| formula | symmetry | system | method | result |
|---|---|---|---|---|
| SbAsTeSe2 | R3m | Ge substitutional on As | HSE | transition level above valence band (0/-1) 0.00 eV; transition level below conduction band (0/-1) 0.48 eV |
| Fe-Ir compound Fe3Ir8 | C2/m | (3 1 -2)-oriented surface, terminated by Fe3Ir8 over Fe3Ir8 | r²SCAN | work function 5.25 eV |
| C15 HoPt2 | - | - | r²SCAN | elastic constant (C11) 265 GPa; elastic constant (C12) 143 GPa; elastic constant (C44) 99.8 GPa |
| Rb2P2S6 | Immm | - | r2SCAN+rVV10 | volume 26.6 Å³/atom |